Computed values

## ordered SnSe1.5S0.5 (#6)
r²SCAN+rVV10 results
elastic constant (C44): 42.4 GPa
elastic constant (C55): 9.0 GPa
elastic constant (C66): 9.0 GPa
elastic constant (C15): 0.0 GPa
elastic constant (C25): -0.9 GPa
elastic constant (C35): 1.1 GPa